When calcium manganite (Pnma, No. 62) is calculated with a study of an altermagnet's splitting in HSE06 (with r²SCAN+U's k-mesh correction) (remark: from a coarse k-mesh), the average altermagnetic splitting ⟨ΔE⟩ from HSE06 is 0.023 eV.
When NiCo3F12 (C2/c) is calculated with a study of an altermagnet's splitting in HSE06 (with r²SCAN+U's k-mesh correction) (remark: from a coarse k-mesh), the average altermagnetic splitting ⟨ΔE⟩ from HSE06 is 0.023 eV.